How well do first-principles methods describe normal spinel Mg2TiO4?

Heat capacity at 300 K. Calculations give 128.1 J/(K mol Mg2TiO4) with r2SCAN, quasi-harmonic to first order, at constant pressure, with the electrons' part, if any. Experiment gives 129 J/(mol K) (heat capacity, 298 K), 30.72 cal/(mol K) (heat capacity, 298 K), 128.16 J/(mol K) (heat capacity, 298 K) and 30.75 cal/(mol K) (heat capacity, 298 K).

Static dielectric constant. Calculations give 9.563 with r²SCAN, 9.585 with PBEsol+D3(BJ), 10.27 with GGA-PBE and 9.774 with GGA-PBEsol. In the lab it is 14.2 (ceramic, at microwave frequency), 16 (ceramic), 14 (ceramic) and 14.4 (ceramic, microwave frequency).

Longitudinal speed of sound. Calculations give 8.628 km/s with GGA-PBEsol, 8.34 km/s with PET-OMat-S (machine-learned potential) and 8.87 km/s with r²SCAN. Measurements give 8.48 km/s (spinel, polycrystal).

Formation energy. Calculations give -3.011 eV/atom with HSE, -3.029 eV/atom with PBE0, -3.251 eV/atom with DFT-LDA, -3.164 eV/atom with r²SCAN, -2.955 eV/atom with GGA-PBEsol, -3.187 eV/atom with r2SCAN+U, -3.186 eV/atom with r2SCAN+U+rVV10 and -3.295 eV/atom with SCAN+rVV10. Measurements give -2164 kJ/mol, or -3.2041 eV/atom (formation enthalpy, 298 K) and -2165 kJ/mol, or -3.2056 eV/atom (formation enthalpy, 298 K).

Thermal expansion at 300 K. Calculations give 7.2 10⁻⁶/K with r2SCAN, quasi-harmonic to first order and 7.3 10⁻⁶/K with r²SCAN. In the lab it is 10.1 10⁻⁶/K (298 to 773 K).

Transverse speed of sound. Calculations give 4.767 km/s with GGA-PBEsol, 4.94 km/s with r²SCAN and 4.521 km/s with PET-OMat-S (machine-learned potential). Experiment gives 4.67 km/s (spinel, polycrystal).